r²SCAN predicts that rhombohedral ZnTi(SO4)3 in No. 161 has a G of 33.4 GPa, a Young's modulus E of 86.3 GPa, a Poisson ratio (ν) of 0.29, a density of 2.89 g/cm^3, a bulk modulus B of 59.6 GPa and a universal anisotropy index A^U of 2.3.